Simulation summary

NiAuIn2 [Fm-3m] by r2SCAN+rVV10 => unit-cell volume 276.5 Å³, number of formula units Z 4, volume per atom 17.28 Å³
Nb2WB6 [R-3m] by PET-OMat-S (machine-learned potential) => unit cell volume (hexagonal axes, 27 atoms) 247.8 Å³, volume per atom 9.176 Å³
ordered Al0.75Ga0.25As [P-43m] by GFN1-xTB (tight binding) => volume of the conventional unit cell 177.9 Å³, number of atoms in the cell 8
antiperovskite Ni3ZnC by r2SCAN+rVV10 => volume of the unit cell (5 atoms) 51.55 Å³, volume per atom 10.31 Å³
Rb2TcBr6 [Fm-3m] by r2SCAN+rVV10 => unit cell volume 1126 Å³, number of formula units Z 4
Zr4CoPt3Ge4 [Pm] by PET-OMat-S (machine-learned potential) => unit cell volume (Z = 1) 203.6 Å³
CoNi5Si3 [I-4m2] by HSE12s => volume of the conventional unit cell (18 atoms) 211.6 Å³
Sr2AgAl3Ge4 [P-4m2] by r2SCAN => unit cell volume (Z = 1) 216.3 Å³
CaZn3O4 [Pm] by r2SCAN => unit cell volume 104.2 Å³, number of formula units Z 1
NaVF3 [Pnma] by r2SCAN+U => cell volume 243.4 Å³, number of formula units Z 4, volume per atom 12.17 Å³
TaNb [Pm-3m] by PET-MAD-S 1.6 (machine-learned potential) => volume of the unit cell 36.41 Å³, number of formula units Z 1, volume per atom 18.20 Å³
Ca2SnP2 [Cmc21] by r2SCAN => unit cell volume (Z = 4) 489.3 Å³